Simulation summary

We ran r²SCAN+rVV10 on alpha-SnSe (Pnma) and found that its EFG tensor eigenvalue Vzz for Sn is -11.5 ×10²¹ V/m², its EFG asymmetry (Sn) is 0.32, its EFG tensor eigenvalue Vzz for Se is -7.29 ×10²¹ V/m² and its EFG asymmetry (Se) is 0.02.
We ran r2SCAN on PbPd2O4 (I41/a) and found that its EFG tensor eigenvalue Vzz for Pb is 18.2 ×10²¹ V/m², its EFG asymmetry (Pb) is 0.00, its EFG tensor eigenvalue Vzz for O is -3.37 ×10²¹ V/m², its EFG asymmetry (O) is 0.61, its magnitude of the O quadrupole coupling constant is 2.09 MHz and its highest NQR transition frequency for O is 0.588 MHz.
We ran r2SCAN on W₂IrB₂ (Immm) and found that its EFG tensor eigenvalue Vzz for B is -0.48 ×10²¹ V/m², its magnitude of the B quadrupole coupling constant is 0.472 MHz and its highest NQR transition frequency for B is 0.240 MHz.
We ran r2SCAN on MgZrZn (I4mm) and found that its EFG tensor eigenvalue Vzz for Mg is -0.69 ×10²¹ V/m², its EFG asymmetry (Mg) is 0.00, its magnitude of the Mg quadrupole coupling constant is 3.31 MHz, its highest NQR transition frequency for Mg is 0.993 MHz, its EFG tensor eigenvalue Vzz for Zr is 1.99 ×10²¹ V/m² and its EFG asymmetry (Zr) is 0.00.
When C₄H₄ILiO₅ (P2₁/c) is calculated with r²SCAN+rVV10, the EFG tensor eigenvalue Vzz for Li is -0.099 ×10²¹ V/m², the EFG asymmetry (Li) is 0.64, the magnitude of the Li quadrupole coupling constant is 0.096 MHz, the highest NQR transition frequency for Li is 0.051 MHz, the EFG tensor eigenvalue Vzz for I is 113 ×10²¹ V/m² and the EFG asymmetry (I) is 0.25.
When SrBr₂·6H₂O (P321) is calculated with r²SCAN+rVV10, the EFG tensor eigenvalue Vzz for Sr is 0.25 ×10²¹ V/m², the EFG asymmetry (Sr) is 0.00, the magnitude of the Sr quadrupole coupling constant is 1.85 MHz, the highest NQR transition frequency for Sr is 0.308 MHz, the EFG tensor eigenvalue Vzz for Br is -5.89 ×10²¹ V/m² and the EFG asymmetry (Br) is 0.00.
When Eu₃GdV₄O₁₆ (C222) is calculated with r2SCAN, the EFG tensor eigenvalue Vzz for Gd is 5.38 ×10²¹ V/m², the EFG asymmetry (Gd) is 0.29, the magnitude of the Gd quadrupole coupling constant is 165 MHz and the highest NQR transition frequency for Gd is 83.7 MHz.
When Tm₂ReC₂ (Pnma) is calculated with r2SCAN, the EFG tensor eigenvalue Vzz for Re is -46.9 ×10²¹ V/m², the EFG asymmetry (Re) is 0.62, the magnitude of the Re quadrupole coupling constant is 2200 MHz and the highest NQR transition frequency for Re is 620 MHz.
We ran r2SCAN on SrScTiPt₂ (I4̄m2) and found that its EFG tensor eigenvalue Vzz for Sr is 4.42 ×10²¹ V/m², its EFG asymmetry (Sr) is 0.00, its magnitude of the Sr quadrupole coupling constant is 32.6 MHz, its highest NQR transition frequency for Sr is 5.44 MHz, its EFG tensor eigenvalue Vzz for Sc is 4.33 ×10²¹ V/m² and its EFG asymmetry (Sc) is 0.00.
When LaMg₂PtSi (I4mm) is calculated with r2SCAN, the EFG tensor eigenvalue Vzz for La is 14.4 ×10²¹ V/m², the EFG asymmetry (La) is 0.00, the magnitude of the La quadrupole coupling constant is 71.6 MHz, the highest NQR transition frequency for La is 15.4 MHz, the EFG tensor eigenvalue Vzz for Mg is 0.94 ×10²¹ V/m² and the EFG asymmetry (Mg) is 0.25.
We ran r²SCAN+U+rVV10 on YMnCl₆ (C2) and found that its EFG tensor eigenvalue Vzz for Y is 3.60 ×10²¹ V/m², its EFG asymmetry (Y) is 0.40, its EFG tensor eigenvalue Vzz for Mn is 5.39 ×10²¹ V/m², its EFG asymmetry (Mn) is 0.05, its magnitude of the Mn quadrupole coupling constant is 43.0 MHz and its highest NQR transition frequency for Mn is 12.9 MHz.
We ran r2SCAN on Zr2Ti3Sn4 (P21/c) and found that its EFG tensor eigenvalue Vzz for Zr is 2.65 ×10²¹ V/m², its EFG asymmetry (Zr) is 0.77, its magnitude of the Zr quadrupole coupling constant is 11.3 MHz and its highest NQR transition frequency for Zr is 3.10 MHz.
We ran r²SCAN+rVV10 on La₂SnSe₅ (Pbam) and found that its EFG tensor eigenvalue Vzz for La is 5.44 ×10²¹ V/m², its EFG asymmetry (La) is 0.45, its magnitude of the La quadrupole coupling constant is 27.1 MHz, its highest NQR transition frequency for La is 5.69 MHz, its EFG tensor eigenvalue Vzz for Sn is 2.39 ×10²¹ V/m² and its EFG asymmetry (Sn) is 0.40.
We ran r2SCAN on Ti₄CSb₂ (Pbam) and found that its EFG tensor eigenvalue Vzz for C is -1.14 ×10²¹ V/m², its EFG asymmetry (C) is 0.12, its EFG tensor eigenvalue Vzz for Sb is -12.7 ×10²¹ V/m², its EFG asymmetry (Sb) is 0.35, its magnitude of the Sb quadrupole coupling constant is 166 MHz and its highest NQR transition frequency for Sb is 48.7 MHz.
We ran r2SCAN on RbK(BF₄)₂ (R3̄m) and found that its EFG tensor eigenvalue Vzz for Rb is 2.60 ×10²¹ V/m², its EFG asymmetry (Rb) is 0.00, its magnitude of the Rb quadrupole coupling constant is 8.39 MHz, its highest NQR transition frequency for Rb is 4.19 MHz, its EFG tensor eigenvalue Vzz for K is -2.15 ×10²¹ V/m² and its EFG asymmetry (K) is 0.00.
When Ca₃EuPt₂Si₆ (P6/mmm) is calculated with r2SCAN, the EFG tensor eigenvalue Vzz for Si is -2.39 ×10²¹ V/m².
We ran r2SCAN on LaFe2C2 (Fddd) and found that its EFG tensor eigenvalue Vzz for C is 1.43 ×10²¹ V/m² and its EFG asymmetry (C) is 0.39.
When NbRhPtCu (I4̄m2) is calculated with r2SCAN, the EFG tensor eigenvalue Vzz for Nb is -2.25 ×10²¹ V/m², the EFG asymmetry (Nb) is 0.00, the magnitude of the Nb quadrupole coupling constant is 17.4 MHz, the highest NQR transition frequency for Nb is 2.90 MHz and the EFG asymmetry (Rh) is 0.00.
When C₇H₅F₂NO (P2₁) is calculated with r²SCAN+rVV10, the EFG tensor eigenvalue Vzz for O is -14.1 ×10²¹ V/m², the EFG asymmetry (O) is 0.27, the magnitude of the O quadrupole coupling constant is 8.74 MHz, the highest NQR transition frequency for O is 2.59 MHz, the EFG tensor eigenvalue Vzz for N is -7.33 ×10²¹ V/m² and the EFG asymmetry (N) is 0.50.
We ran r²SCAN+rVV10 on Fr₃Hg₂Cl₂F₅ (I4/mmm) and found that its EFG tensor eigenvalue Vzz for Cl is 14.8 ×10²¹ V/m², its EFG asymmetry (Cl) is 0.00, its magnitude of the Cl quadrupole coupling constant is 29.3 MHz and its highest NQR transition frequency for Cl is 14.6 MHz.
We ran r2SCAN on Y₄Mg₅ (I4/mmm) and found that its EFG tensor eigenvalue Vzz for Y is -3.33 ×10²¹ V/m² and its EFG asymmetry (Y) is 0.66.
We ran r2SCAN on Mg₄PdAg₂ (R3̄m) and found that its EFG tensor eigenvalue Vzz for Pd is -0.80 ×10²¹ V/m², its EFG asymmetry (Pd) is 0.00, its magnitude of the Pd quadrupole coupling constant is 12.8 MHz, its highest NQR transition frequency for Pd is 3.84 MHz, its EFG tensor eigenvalue Vzz for Ag is -1.27 ×10²¹ V/m² and its EFG asymmetry (Ag) is 0.00.
We ran r2SCAN on ZrWFe₄ (F4̄3m) and found that its EFG tensor eigenvalue Vzz for Zr is 0.00 ×10²¹ V/m², its EFG tensor eigenvalue Vzz for W is 0.00 ×10²¹ V/m², its EFG tensor eigenvalue Vzz for Fe is -4.62 ×10²¹ V/m² and its EFG asymmetry (Fe) is 0.00.
When BaAg₂SiSe₂S₂ (C2) is calculated with r²SCAN+rVV10, the EFG tensor eigenvalue Vzz for Si is 0.98 ×10²¹ V/m², the EFG asymmetry (Si) is 0.40, the EFG tensor eigenvalue Vzz for Se is 22.0 ×10²¹ V/m², the EFG asymmetry (Se) is 0.85, the EFG tensor eigenvalue Vzz for S is 9.49 ×10²¹ V/m² and the EFG asymmetry (S) is 0.81.